DFT results

ScYSb in I4/mmm by r²SCAN+rVV10 → DOS at EF with SOC 0.84 per eV per atom